At the r²SCAN level, TaNb<sub>14</sub>Al in P4/mmm shows a unit-cell volume of 286.9 Å³, a number of formula units Z of 1 and a volume per atom of 17.93 Å³.

According to r2SCAN+rVV10, FeNb2S6 in Cm has a unit-cell volume (18 atoms) of 330.0 Å³ and a volume per atom of 18.34 Å³.